1. InPo (space group No. 221): r²SCAN+rVV10 magnetic moment 0.00 μB/formula unit
2. Cr<sub>2</sub>Ni<sub>9</sub>Ti (space group No. 139): r²SCAN net magnetic moment 0.47 μB per formula unit
3. CaY (space group No. 166): r²SCAN magnetic moment per formula unit 0.6 μB
4. AgCo<sub>2</sub>O<sub>4</sub> (space group No. 10): r²SCAN (remark: the magnetic order is undecided) total magnetic moment per formula unit 0.98 μB
5. tetragonal CsLaRh4As4 (cesium lanthanum rhodium arsenide) (space group P4/mmm): r²SCAN (remark: the magnetic order is undecided) total magnetic moment per formula unit 0.29 μB
6. K<sub>4</sub>O<sub>10</sub>W<sub>3</sub> (space group No. 139): r²SCAN magnetic moment 0.00 μB per formula unit
7. Ge<sub>3</sub>SbTe<sub>6</sub> (space group No. 11): r²SCAN+rVV10 M<sub>tot</sub> per f.u. 0.00 μ_B
8. Cs2ZrO3 (space group Cmcm): r²SCAN magnetic moment 0.00 μB per formula unit
9. HfMn (space group Fd-3m): r²SCAN (remark: the magnetic order is undecided) total magnetic moment 0.01 μB/formula unit
10. BrLaTe (space group No. 14): PBE net magnetic moment 0.00 μB per formula unit
11. Li2Mg3PaSe6 (space group C2/m): r²SCAN magnetic moment 0.00 μB per formula unit
12. Sc<sub>3</sub>Si<sub>4</sub>TiZr<sub>2</sub> (space group No. 118): PBE magnetic moment 0.00 μB/formula unit
13. NiAs (nickel monoarsenide) (space group No. 139): r²SCAN total magnetic moment 0.00 μB per formula unit
14. B1 chromium monocarbide: r²SCAN+SOC (remark: other calculations of this phase find no net moment) net magnetic moment 1.89 μB per formula unit
15. Ni6Co2CuIn6 (space group R-3): r²SCAN (remark: another spin order may be lower) total magnetic moment 5.31 μB/formula unit
16. Eu2GeAs2 (space group Cmc21): HSE06 (remark: another spin order may be lower) net magnetic moment 14.0 μB/formula unit